First-principles data

trigonal LuAlWO₆ (P312)
functional: r2SCAN+rVV10
unit cell volume: 101.8 Å³
number of formula units Z: 1

hexagonal La₃CuZrS₇ (P6₃)
functional: PET-MAD-S 1.6 (machine-learned potential)
remark: doubtful
unit cell volume (24 atoms): 576.0 Å³

monoclinic Y₃C₂ (C2/m)
functional: optB86b-vdW
unit cell volume: 401.0 Å³
number of formula units Z: 4

Sm2Pd4Ga3 (Cmce)
functional: r2SCAN
unit cell volume: 657.0 Å³
number of atoms in the cell: 36

tetragonal TiTcO₄ (I4₁md)
functional: r2SCAN+U
unit cell volume: 258.7 Å³
number of atoms in the cell: 24

Sc6NiGe2 (P-62m)
functional: r2SCAN
unit cell volume (Z = 1): 181.0 Å³

hexagonal LaAlSn (P-6m2)
functional: r2SCAN
unit cell volume: 80.43 Å³
number of atoms in the cell: 3
volume per atom: 26.81 Å³

tetragonal HfPd₆Zn (P4/mmm)
functional: r2SCAN
unit cell volume: 121.6 Å³
number of atoms in the cell: 8

SnGePb8 (Imm2)
functional: WC
unit cell volume: 786.8 Å³
number of atoms in the cell: 20

LuO(OH) (Pmn21)
functional: r2SCAN+rVV10
unit cell volume (8 atoms): 86.00 Å³

LiClF2 (P63/mmc)
functional: HSE06
unit cell volume (Z = 2): 108.4 Å³

hexagonal Mn₂Al₅ (P6₃/mmc)
functional: r2SCAN
unit cell volume: 409.9 Å³
number of atoms in the cell: 28

cubic ZrRuFeGe (F-43m)
functional: AM05
unit cell volume (Z = 4): 225.0 Å³
volume per atom: 14.06 Å³

cubic NbVMo₂ (F-43m)
functional: HSE06
unit cell volume (16 atoms): 244.3 Å³

orthorhombic SrSn₂ (Pnma)
functional: r2SCAN
unit cell volume (Z = 8): 802.6 Å³

tetragonal AgAu₂InSb₂ (P-4m2)
functional: PBEsol
unit cell volume: 139.4 Å³
number of formula units Z: 1
volume per atom: 23.23 Å³

trigonal AlInNAs (P3m1)
functional: MACE-MPA-0 (machine-learned potential)
unit cell volume: 76.70 Å³
number of atoms in the cell: 4

monoclinic MnAu₈Cu₂ (C2/m)
functional: PET-OMat-S (machine-learned potential)
unit cell volume (Z = 2): 365.6 Å³
volume per atom: 16.62 Å³

In2SbAs (P-4m2)
functional: PBE
unit cell volume: 263.8 Å³
number of formula units Z: 2

monoclinic IrAgAuZn₆ (Cm)
functional: r2SCAN
unit cell volume: 261.8 Å³
number of atoms in the cell: 18

tetragonal cadmium metaphosphate (I-4)
functional: r2SCAN
unit cell volume (36 atoms): 672.1 Å³
volume per atom: 18.67 Å³

Mg3CuO4 (C2/m)
functional: MACE-MPA-0 (machine-learned potential)
unit cell volume: 155.0 Å³
number of atoms in the cell: 16

trigonal CsNi₂Se₃ (P-3m1)
functional: r2SCAN+rVV10
unit cell volume: 303.4 Å³
number of formula units Z: 2

orthorhombic Cs₂PbO₃ (Cmc2₁)
functional: PET-OMat-S (machine-learned potential)
unit cell volume (24 atoms): 569.2 Å³
volume per atom: 23.72 Å³